r2SCAN run on PdMgSe (No. 216) finished: net moment = 0.00 μB/formula unit
HSE06+D3(BJ) run on orthorhombic CuGeO3 (Pmma) (remark: not the ground state) finished: magnetic moment = 1.0 μB/formula unit
r2SCAN run on dinickel orthosilicate (Ni₂SiO₄) (No. 227) finished: magnetic moment = 0.00 μB per formula unit
r2SCAN run on Sn₈Cd₃Be₄CuP₁₆ (No. 82) finished: total magnetic moment = 0.00 μB/formula unit
r2SCAN run on Cr₇V (No. 139) finished: magnetic moment per formula unit = 0.18 μB
r2SCANh run on Ga₇BiAg₈O₁₆ (No. 12) finished: magnetic moment = 0.00 μB per formula unit
r2SCAN+rVV10 run on Ga₃O₄F (No. 147) finished: total spin moment per formula unit = 0.00 μB
r2SCAN+rVV10 run on AgSe2 (Pa-3) finished: total spin moment per formula unit = 0.00 μB
r2SCAN run on MnMoN2 (P63/mmc) finished: net magnetic moment = 0.00 μB/formula unit
r2SCAN run on Ni₃Ir₂CoGeSi₅ (No. 25) (remark: another spin order may be lower) finished: total spin moment = 0.63 μB per formula unit
r2SCAN+U+rVV10 run on GeW₂O₇ (No. 2) finished: net magnetic moment = 1.0 μB/formula unit
r2SCAN run on Y4Sb3O (I-42d) (remark: the magnetic order is undecided) finished: net magnetic moment = 0.85 μB per formula unit
MS-B86bl run on GaCo₂Y₂ (No. 15) (remark: other calculations of this phase find no net moment) finished: magnetic moment = 0.77 μB/formula unit
r2SCAN+rVV10 run on ZnBeSe2 (Pna21) finished: magnetic moment = 0.00 μB per formula unit
r2SCAN run on Cr₂YB₆ (No. 71) finished: magnetic moment = 0.00 μB/formula unit
r2SCAN+D3(BJ) run on OsHBr₂Cl₄ (No. 12) (remark: another spin order may be lower) finished: total magnetic moment per formula unit = 3.00 μB
HSEsol run on VZrHfS₆ (No. 8) (remark: another spin order may be lower) finished: total spin moment = 1.00 μB/formula unit
HSE06 run on Sn₄HfMg₃I₁₈ (No. 143) finished: total spin moment per formula unit = 0.00 μB
r2SCAN run on CoTiSi (No. 189) finished: magnetic moment = 0.00 μB/formula unit
r2SCAN run on Cu2Sb-type ZnMnSb finished: magnetic moment per formula unit = 0.00 μB
r2SCAN run on YNbFe2 (P4/mmm) finished: magnetic moment = 0.00 μB/formula unit
r2SCAN run on K2IrF6 (P-3m1) finished: total magnetic moment = 0.00 μB per formula unit
PBEsol run on CsCl-type RhMn (remark: not the ground state) finished: magnetic moment per formula unit = 0.00 μB
r2SCAN run on VNa₂P₂ (No. 115) finished: net magnetic moment = 1.0 μB per formula unit